Task: estimate the r²SCAN result for trigonal KTl3V2O7 (space group P3).
Answer: cell volume 234.0 Å³ and number of formula units Z 1